Calculated properties

With r2SCAN+rVV10, we obtain for PbMgBr4 (P2/m, monoclinic) a unit cell volume (6 atoms) of 184.9 Å³.
With LDA, we obtain for zinc blende InP (F-43m, cubic) a unit cell volume (8 atoms) of 197.4 Å³ and a volume per atom of 24.68 Å³.
Calculations on Pb3C (Cmme, orthorhombic) with HSE06 yield a unit cell volume of 414.1 Å³ and a number of formula units Z of 4.
Calculations on CoB2 (P6/mmm) with PBE yield a unit cell volume of 22.02 Å³, a number of atoms in the cell of 3 and a volume per atom of 7.340 Å³.
With optB88-vdW, we obtain for B1 MgO a unit cell volume of 77.43 Å³ and a number of atoms in the cell of 8.
Calculations on KIn4 (I4/mmm, tetragonal) with r2SCAN yield a unit cell volume (Z = 2) of 299.6 Å³.
With r2SCAN, we obtain for NiCu17Ge2 (Pmm2, orthorhombic) a unit cell volume of 468.8 Å³ and a number of formula units Z of 2.
Calculations on NaLiZrF6 (P312, trigonal) with WC yield a unit cell volume of 124.7 Å³ and a number of formula units Z of 1.
Calculations on NaSbN2 (R-3m) with r2SCAN yield a unit cell volume (hexagonal axes, 12 atoms) of 149.4 Å³.
With PBE, we obtain for Ca5Ge3H (I4/mcm, tetragonal) a unit cell volume of 872.6 Å³ and a number of atoms in the cell of 36.
Calculations on Ni (Fm-3m, cubic) with PBEsol yield a unit cell volume of 41.51 Å³, a number of atoms in the cell of 4 and a volume per atom of 10.38 Å³.
With GFN1-xTB (tight binding), we obtain for lonsdaleite (C) a unit cell volume of 22.32 Å³, a number of atoms in the cell of 4 and a volume per atom of 5.580 Å³.
Calculations on MgHg2S3 (Cm, monoclinic) with PBEsol (remark: doubtful: it relaxed to a cell whose proportions differ from the given one's by over 8%) yield a unit cell volume (Z = 4) of 584.9 Å³ and a volume per atom of 24.37 Å³.
Calculations on Cs2LiAlCl6 (P-3m1, trigonal) with r2SCAN+rVV10 yield a unit cell volume of 261.1 Å³ and a number of atoms in the cell of 10.
Calculations on C10H8Cl2CuI2N2 (P-1, triclinic) with rVV10 yield a unit cell volume (25 atoms) of 334.5 Å³ and a volume per atom of 13.38 Å³.
With r2SCAN, we obtain for NaAuAs (P63/mmc, hexagonal) a unit cell volume (Z = 2) of 136.0 Å³.